First-principles data

[HSE06+BSE] beta-lead fluoride: binding energy Eb of the lowest-energy direct exciton = 0.818 eV, index of refraction n at a wavelength of 589 nm accounting for electron-hole attraction = 2.022; vs measured: refractive index 1.7649 (cubic, single crystal, at 600 nm)
[G0W0+BSE] monoclinic aluminum niobate (P2/c, monoclinic): binding energy Eb of the lowest-energy direct exciton = 0.690 eV, energy of the first bright exciton = 4.503 eV, index of refraction n at a wavelength of 589 nm accounting for electron-hole attraction = 2.273
[HSE06+BSE] LiMgSeCl (R3m): binding energy Eb of the lowest-energy direct exciton = 0.538 eV, energy of the first bright exciton = 3.599 eV, index of refraction n at a wavelength of 589 nm accounting for electron-hole attraction = 2.086
[HSE06+BSE] Ag2ScBO4 (I-4): binding energy Eb of the lowest-energy direct exciton = 0.466 eV, energy of the first bright exciton = 2.396 eV